Crystal; Symmetry; Theory; Result
LaIr2As2; P4/nmm, #129; r2SCAN meta-GGA; "per cent change in a-axis length for a unit-cell volume change of 1 per cent 0.37; % change in c per 1% change in cell volume 0.27"
clerite (MnSb2S4); -; r2SCAN meta-GGA; "per cent change in a-axis length for a unit-cell volume change of 1 per cent 0.37; per cent change in b-axis length for a unit-cell volume change of 1 per cent 0.04; % change in c per 1% change in cell volume 0.59"
BiSe2; C2/m, #12; r2SCAN+rVV10; "per cent change in a-axis length for a unit-cell volume change of 1 per cent 0.09; per cent change in b-axis length for a unit-cell volume change of 1 per cent 0.22; % change in c per 1% change in cell volume 0.53"
AgIn3As2Se2; P-4m2; r2SCAN+rVV10; "per cent change in a-axis length for a unit-cell volume change of 1 per cent 0.33; % change in c per 1% change in cell volume 0.35"